Calculated properties

| compound | space group | method | result |
|---|---|---|---|
| orthorhombic KGaH₂ | Cmcm, orthorhombic | r2SCAN meta-GGA | conduction-band density-of-states effective mass 0.31 m_e; effective DOS N_c (T = 300 K) 4.4e+18 cm⁻³; CB1–CB2 separation 0.49 eV; hole effective mass m_p* 0.29 m_e; m*_DOS,h 3.8 m_e; 300 K effective density of valence-band states N_V 1.9e+20 cm⁻³ |
| orthorhombic Cu₂HgSnTe₂Se₂ | Fmm2, orthorhombic | r2SCAN+rVV10 | minimum Cu–Se interatomic distance 2.43 angstrom; minimum Cu–Te interatomic distance 2.55 angstrom; minimum Sn–Se interatomic distance 2.61 angstrom; minimum Hg–Se interatomic distance 2.71 angstrom |
| triclinic BaMnP₂O₇ | P-1, triclinic | r2SCAN+U | effective mass of electrons 0.57 m_e |
| rhombohedral K₆SnF₁₂ | R-3, rhombohedral | r2SCAN meta-GGA | Sn 5s PDOS at E_F (states/eV/Sn atom) 0.00; Sn 5p PDOS at E_F (states/eV/Sn atom) 0.00; F 2p PDOS at E_F (states/eV/F atom) 1.06 |
| LaCo2Zn | Pmma | r2SCAN meta-GGA | ΔH_f -0.18 eV atom⁻¹ |
| MnSiP5 | Cm | r2SCAN meta-GGA | average volume per atom 15.1 Å³ per atom |
| orthorhombic Cu₂ZnAl | Pmm2, orthorhombic | r2SCAN meta-GGA | elastic stiffness constant C44 47.5 GPa; elastic stiffness constant C55 73.3 GPa; elastic stiffness constant C66 87.2 GPa |
| AlTi3O6 | Pna21 | r2SCAN meta-GGA | maximum atomic magnetic moment μ_max 0.62 Bohr magnetons; saturation magnetisation μ_0M_s 0.00 T; E(lowest non-FM order) − E(FM) -39 meV per magnetic atom |